With DFT-r2SCAN, we obtain for Y2ScCu3 (P4/mmm, No. 123) a formation energy of -0.25 eV/atom.
With BEEF-vdW, with its ensemble's spread, we obtain for spinel iron chromite a formation energy of -1.77 eV/atom. In experiments on FeCr2O4 (Fd-3m), the formation enthalpy is -1444.7 kJ/mol (chromite, 298 K).
With r2SCAN+U+rVV10, we obtain for MgCoCl4·8H2O (P-1, No. 2) a formation energy of -1.23 eV/atom.
With DFT-r2SCAN, we obtain for Ni2AuZn3 (P4/mmm) a formation energy of -0.23 eV/atom.
Calculations on RuInSn2 (Cmcm, No. 63) with DFT-r2SCAN yield a formation energy of -0.10 eV/atom.
Calculations on HgCd4S5 (R3m) with r2SCAN+rVV10 yield a formation energy of -0.67 eV/atom.
With r2SCAN+rVV10, we obtain for Ba2Nb2TeO10 (Pbca, No. 61) a formation energy of -2.74 eV/atom.
Calculations on AlBr3 (P21/c) with LAK yield a formation energy of -1.21 eV/atom. Experiment gives it a formation enthalpy of -514 kJ/mol (monoclinic, 298.15 K).
Calculations on AlPSe4 (P-42c, No. 112) with r2SCAN+rVV10 yield a formation energy of -0.47 eV/atom.
With DFT-r2SCAN, we obtain for a random substitutional alloy of Sc2S1.9Se1.1 (Fddd, No. 70) a formation energy of -2.11 eV/atom.
With r2SCANh, we obtain for LaAgO2 (R-3m, No. 166) a formation energy of -2.39 eV/atom.
With DFT-r2SCAN, we obtain for LaBiAl2O6 (Imm2) a formation energy of -2.93 eV/atom.
Calculations on YMg9Zn2 (I41/amd) with DFT-r2SCAN yield a formation energy of -0.06 eV/atom.
Calculations on Sr3AsSb (Pmmn, No. 59) with DFT-r2SCAN yield a formation energy of -1.31 eV/atom.
Calculations on SrLaAgSe3 (Pnma) with r2SCAN+rVV10 yield a formation energy of -1.78 eV/atom.
Calculations on Pr2BC (C2/m, No. 12) with r2SCAN+rVV10 yield a formation energy of -0.37 eV/atom.